Simulation summary

| Formula | Symmetry | Method | Result | measured |
|---|---|---|---|---|
| InZnTiHf | P4mm | DFT (r2SCAN) | shear modulus 59.9 GPa; modulus of elasticity 151 GPa; ν 0.26; density ρ 9.13 g cm⁻³; bulk modulus (K) 107 GPa; universal elastic anisotropy index 0.45 | - |
| Eu2GeSe4 | P21 | r2SCAN+rVV10 | shear modulus 20.8 GPa; modulus of elasticity 52.5 GPa; ν 0.26; density ρ 6.03 g cm⁻³; bulk modulus (K) 36.1 GPa; universal elastic anisotropy index 0.31 | density = 5.86 g/cm³ (α, monoclinic, powder, 296 K, calculated from X-ray cell) |
| HfTaNb4 | C2/m | DFT (r2SCAN) | shear modulus 27.8 GPa; modulus of elasticity 78.8 GPa; ν 0.42; density ρ 10.9 g cm⁻³; bulk modulus (K) 160 GPa; universal elastic anisotropy index 1.6 | - |
| manganese metagermanate perovskite | - | DFT (r2SCAN) | shear modulus 116 GPa; modulus of elasticity 295 GPa | - |